DFT results

C11H13BrO3 [C2, monoclinic] by r²SCAN+rVV10 → conventional cell volume 1090 Å³, number of atoms in the cell 112
YAg4Ir3(SO4)8 [C2/m, monoclinic] by HSE06 → conventional cell volume 1314 Å³, number of formula units Z 2
ZnBeGe2N4 [I-42m] by r2SCAN → conventional cell volume 162.4 Å³, number of formula units Z 2
Cs2RbBr3F6 [C2/m, monoclinic] by HSE06 → conventional cell volume (24 atoms) 739.3 Å³
CaSc4Ga5 [Cmcm] by PBE → conventional cell volume 850.8 Å³, number of formula units Z 4, volume per atom 21.27 Å³
Cu2CdSiTe4 [Aem2, orthorhombic] by PET-MAD-S 1.6 (machine-learned potential) → conventional cell volume 906.8 Å³, number of formula units Z 4
TiMoSSe3 [P3m1] by r²SCAN+D3(BJ) → conventional cell volume 123.0 Å³, number of formula units Z 1
ordered CdSe0.8Te0.2 [R3m, rhombohedral] by PBEsol → conventional cell volume (hexagonal axes) 881.5 Å³, number of atoms in the cell 30, volume per atom 29.38 Å³
CsCl-type PdCu by PBEsol → conventional cell volume (Z = 1) 25.99 Å³, volume per atom 13.00 Å³
HgZn3S3Te [P3m1, trigonal] by Stillinger-Weber (force field) → conventional cell volume 186.9 Å³, number of formula units Z 1
Ta4Ni2N [Fd-3m, cubic] by r2SCAN → conventional cell volume 1536 Å³, number of formula units Z 16
In3Se4 [R-3m] by r2SCAN → conventional cell volume (hexagonal axes, Z = 3) 548.3 Å³
Mg3Ni20B6 [Fm-3m, cubic] by r2SCAN → conventional cell volume (Z = 4) 1146 Å³
Fr2HCl [R-3m] by PET-MAD-S 1.6 (machine-learned potential) → conventional cell volume (hexagonal axes) 450.5 Å³, number of atoms in the cell 12, volume per atom 37.54 Å³
pseudobrookite MgTi2O5 by HSE06 → conventional cell volume 361.1 Å³, number of formula units Z 4
MgSn2PbTe4 [P2/m] by HSE06 → conventional cell volume (8 atoms) 251.4 Å³